First-principles data

Mg4HfPt5 (P4/mmm, No. 123)
functional: DFT-r2SCAN
optical reflectivity R at 450 nm: 48 %
optical reflectivity R at 550 nm: 65 %
optical reflectivity R at 633 nm: 71 %
optical reflectivity R at 650 nm: 72 %

W3IrB3 (Cmcm, No. 63)
functional: DFT-r2SCAN
optical reflectivity R at 450 nm: 54 %
optical reflectivity R at 550 nm: 61 %
optical reflectivity R at 633 nm: 61 %
optical reflectivity R at 650 nm: 61 %

LaAu10Al2 (Fmmm)
functional: DFT-r2SCAN
optical reflectivity R at 450 nm: 59 %
optical reflectivity R at 550 nm: 68 %
optical reflectivity R at 633 nm: 71 %
optical reflectivity R at 650 nm: 71 %

Hf3Co2Rh (Cmmm)
functional: DFT-r2SCAN
optical reflectivity R at 450 nm: 45 %
optical reflectivity R at 550 nm: 44 %
optical reflectivity R at 633 nm: 44 %
optical reflectivity R at 650 nm: 44 %

Hf2AuAl3 (R-3m, No. 166)
functional: DFT-r2SCAN
optical reflectivity R at 450 nm: 47 %
optical reflectivity R at 550 nm: 54 %
optical reflectivity R at 633 nm: 53 %
optical reflectivity R at 650 nm: 53 %

Y6PdAl2 (P42/mnm)
functional: DFT-r2SCAN
optical reflectivity R at 450 nm: 48 %
optical reflectivity R at 550 nm: 54 %
optical reflectivity R at 633 nm: 57 %
optical reflectivity R at 650 nm: 57 %

Y6Ge2SbTe3 (C2/m, No. 12)
functional: r2SCAN+rVV10
optical reflectivity R at 450 nm: 34 %
optical reflectivity R at 550 nm: 35 %
optical reflectivity R at 633 nm: 38 %
optical reflectivity R at 650 nm: 38 %

BaMgAu2Al (I-4m2, No. 119)
functional: DFT-r2SCAN
optical reflectivity R at 450 nm: 59 %
optical reflectivity R at 550 nm: 65 %
optical reflectivity R at 633 nm: 70 %
optical reflectivity R at 650 nm: 69 %

CeFe2P2 (I4/mmm, No. 139)
functional: DFT-r2SCAN
optical reflectivity R at 450 nm: 43 %
optical reflectivity R at 550 nm: 51 %
optical reflectivity R at 633 nm: 54 %
optical reflectivity R at 650 nm: 54 %

Sc3ZrCo4 (P4/mmm, No. 123)
functional: DFT-r2SCAN
optical reflectivity R at 450 nm: 51 %
optical reflectivity R at 550 nm: 47 %
optical reflectivity R at 633 nm: 45 %
optical reflectivity R at 650 nm: 45 %

Na3Sn4Cl12 (Im-3, No. 204)
functional: r2SCAN+rVV10
optical reflectivity R at 450 nm: 16 %
optical reflectivity R at 550 nm: 12 %
optical reflectivity R at 633 nm: 10 %
optical reflectivity R at 650 nm: 10 %

Pd2AgCd3 (P4/mmm, No. 123)
functional: DFT-r2SCAN
optical reflectivity R at 450 nm: 44 %
optical reflectivity R at 550 nm: 62 %
optical reflectivity R at 633 nm: 76 %
optical reflectivity R at 650 nm: 78 %

Ca3LaIn2 (Pmc2_1, No. 26)
functional: DFT-r2SCAN
optical reflectivity R at 450 nm: 48 %
optical reflectivity R at 550 nm: 54 %
optical reflectivity R at 633 nm: 58 %
optical reflectivity R at 650 nm: 58 %

La2PdSn4 (Amm2, No. 38)
functional: DFT-r2SCAN
optical reflectivity R at 450 nm: 46 %
optical reflectivity R at 550 nm: 50 %
optical reflectivity R at 633 nm: 55 %
optical reflectivity R at 650 nm: 55 %

LaPd2Cu3 (Cmmm, No. 65)
functional: DFT-r2SCAN
optical reflectivity R at 450 nm: 55 %
optical reflectivity R at 550 nm: 60 %
optical reflectivity R at 633 nm: 61 %
optical reflectivity R at 650 nm: 61 %

Ba2Mg3AlGe4 (P-4m2, No. 115)
functional: DFT-r2SCAN
optical reflectivity R at 450 nm: 54 %
optical reflectivity R at 550 nm: 44 %
optical reflectivity R at 633 nm: 42 %
optical reflectivity R at 650 nm: 42 %

MgRhAuZn (Pmmm, No. 47)
functional: DFT-r2SCAN
optical reflectivity R at 450 nm: 47 %
optical reflectivity R at 550 nm: 51 %
optical reflectivity R at 633 nm: 54 %
optical reflectivity R at 650 nm: 54 %

CrRu3Si2 (P4/mmm)
functional: DFT-r2SCAN
optical reflectivity R at 450 nm: 51 %
optical reflectivity R at 550 nm: 52 %
optical reflectivity R at 633 nm: 55 %
optical reflectivity R at 650 nm: 56 %

Ca4Au2N (I4/mmm)
functional: DFT-r2SCAN
optical reflectivity R at 450 nm: 24 %
optical reflectivity R at 550 nm: 50 %
optical reflectivity R at 633 nm: 35 %
optical reflectivity R at 650 nm: 43 %

LaIr2P2 (P4/nmm)
functional: DFT-r2SCAN
optical reflectivity R at 450 nm: 39 %
optical reflectivity R at 550 nm: 46 %
optical reflectivity R at 633 nm: 45 %
optical reflectivity R at 650 nm: 44 %

Zn17Al2 (R-3m, No. 166)
functional: DFT-r2SCAN
optical reflectivity R at 450 nm: 84 %
optical reflectivity R at 550 nm: 84 %
optical reflectivity R at 633 nm: 83 %
optical reflectivity R at 650 nm: 83 %

Ta2Ge (Pnma)
functional: DFT-r2SCAN
optical reflectivity R at 450 nm: 49 %
optical reflectivity R at 550 nm: 53 %
optical reflectivity R at 633 nm: 55 %
optical reflectivity R at 650 nm: 55 %

Sr3Pd4Sn2As2 (P-3m1, No. 164)
functional: DFT-r2SCAN
optical reflectivity R at 450 nm: 41 %
optical reflectivity R at 550 nm: 39 %
optical reflectivity R at 633 nm: 55 %
optical reflectivity R at 650 nm: 56 %

Ca3AuGa2 (Cmmm, No. 65)
functional: DFT-r2SCAN
optical reflectivity R at 450 nm: 49 %
optical reflectivity R at 550 nm: 64 %
optical reflectivity R at 633 nm: 68 %
optical reflectivity R at 650 nm: 69 %

LaY2Ag2 (Cmcm, No. 63)
functional: DFT-r2SCAN
optical reflectivity R at 450 nm: 50 %
optical reflectivity R at 550 nm: 51 %
optical reflectivity R at 633 nm: 56 %
optical reflectivity R at 650 nm: 56 %

YScCu (Pnma)
functional: DFT-r2SCAN
optical reflectivity R at 450 nm: 48 %
optical reflectivity R at 550 nm: 50 %
optical reflectivity R at 633 nm: 53 %
optical reflectivity R at 650 nm: 53 %

Mg3Zr2Ga3 (Pmmm, No. 47)
functional: DFT-r2SCAN
optical reflectivity R at 450 nm: 53 %
optical reflectivity R at 550 nm: 54 %
optical reflectivity R at 633 nm: 52 %
optical reflectivity R at 650 nm: 51 %

CuAu5Zn4 (P4/mmm)
functional: DFT-r2SCAN
optical reflectivity R at 450 nm: 62 %
optical reflectivity R at 550 nm: 66 %
optical reflectivity R at 633 nm: 81 %
optical reflectivity R at 650 nm: 84 %

Ba2Ag6ZnGa (R-3m)
functional: DFT-r2SCAN
optical reflectivity R at 450 nm: 50 %
optical reflectivity R at 550 nm: 64 %
optical reflectivity R at 633 nm: 67 %
optical reflectivity R at 650 nm: 66 %

Y5Sc (P-62m, No. 189)
functional: DFT-r2SCAN
optical reflectivity R at 450 nm: 56 %
optical reflectivity R at 550 nm: 54 %
optical reflectivity R at 633 nm: 53 %
optical reflectivity R at 650 nm: 52 %

ScAgGe (Pnma, No. 62)
functional: DFT-r2SCAN
optical reflectivity R at 450 nm: 50 %
optical reflectivity R at 550 nm: 54 %
optical reflectivity R at 633 nm: 56 %
optical reflectivity R at 650 nm: 56 %

Ca2Pt4AuGa3 (P-4m2, No. 115)
functional: DFT-r2SCAN
optical reflectivity R at 450 nm: 51 %
optical reflectivity R at 550 nm: 59 %
optical reflectivity R at 633 nm: 61 %
optical reflectivity R at 650 nm: 62 %